First-principles data

HSE06 run on NiPtF6 [P-31c] finished: electronic contribution to the dielectric constant = 2.93, RI = 1.71, birefringence δ = 0.034, below-gap reflectance = 0.069, α_e = 8.76 Å³ per formula unit
r2SCAN run on RuRhPt4 [P4/mmm] finished: electronic density of states at the Fermi level N(E_F) = 1.04 per eV per atom
r²SCAN+U run on Cs2InPu3O12 [C2/m, no. 12] finished: magnitude of e²qQ/h at the In site = 113 MHz, highest NQR transition frequency for In = 18.7 MHz
MACE-MPA-0 (machine-learned potential) run on CaMg2Pd9 [P4/mmm], neutral Pd vacancy (site 1 of 4), 24-atom cell, from the pure elements finished: energy of formation = 0.98 eV